DFT results

Crystal; Symmetry; Method; Remark; Result
cubic PbS(100) on zinc-blende AlSb(110); -; r2SCAN+rVV10; -; "work of separation 0.71 J/m²; shortest distance across 2.32 Å"
InSbTe3; R3m; r2SCAN + SOC; The undoped crystal's own electrons and holes change the coefficient by 10 μV/K or more up to 10¹⁹ per cm³ at 300 K, up to 10²⁰ at 600 K and up to 10²⁰ at 900 K, and the second set's often at heavier doping and lower temperature too. Those values, of which some even have their sign reversed, hang on the overlap, and on giving electrons and holes the same relaxation time. r2SCAN can close a real gap. HSE06 gives these bands a gap of 0.12 eV; "undoped conductivity over relaxation time (a, 300 K) 2.7 ×10¹⁸ per Ω m s; undoped conductivity over relaxation time (a, 600 K) 6.6 ×10¹⁸ per Ω m s; undoped conductivity over relaxation time (a, 900 K) 13 ×10¹⁸ per Ω m s; undoped conductivity over relaxation time (c, 300 K) 2.7 ×10¹⁸ per Ω m s; undoped conductivity over relaxation time (c, 600 K) 6.2 ×10¹⁸ per Ω m s; undoped conductivity over relaxation time (c, 900 K) 11 ×10¹⁸ per Ω m s"
Ba3YFe2O9; P3m1, no. 156; r2SCAN+U; -; "bulk over shear modulus 2.00; longitudinal sound speed 5.76 km/s; transverse sound speed 3.16 km/s; mean sound speed 3.52 km/s; Debye temperature 434 K; minimum lattice thermal conductivity 1.2 W/(m K)"
La4NiB14; P4/mnc; DFT (r2SCAN); -; "interband ε2 (3 eV) 9.8; interband ε2 (5 eV) 8.3"